Computed values

When ZnTa2O6 (P-3) is calculated with HSE06, of the electrons alone, at long wavelengths, the Δn is 0.296 and the optical refractive index is 2.081. We ran r2SCAN, of the electrons alone, at long wavelengths on Cu2HgSiSe3S (Cm) and found that its Δn is 0.228 and its optical refractive index is 3.234. When monoclinic LiErMgWN4 (Pc, no. 7) is calculated with r2SCAN, of the electrons alone, at long wavelengths, the Δn is 0.132 and the optical refractive index is 2.293. We ran r2SCAN, of the electrons alone, at long wavelengths on trigonal Li2ZnSeS (P3m1, no. 156) and found that its Δn is 0.077 and its optical refractive index is 2.264. We ran HSE06, of the electrons alone, at long wavelengths on monoclinic CaThNb2O8 (C2, no. 5) and found that its Δn is 0.100 and its optical refractive index is 2.044. When rhombohedral Pb3Mo2O9 (R-3m, no. 166) is calculated with r2SCANh, of the electrons alone, at long wavelengths, the Δn is 0.169 and the optical refractive index is 2.612. When BaSr3Zr4O12 (I4mm) is calculated with r2SCANh, of the electrons alone, at long wavelengths, the Δn is 0.007 and the optical refractive index is 2.023. When Ruddlesden–Popper Na2Gd2Ti3O10 is calculated with HSE06, on the structure from r2SCAN+U, of the electrons alone, at long wavelengths, the Δn is 0.113 and the optical refractive index is 2.068.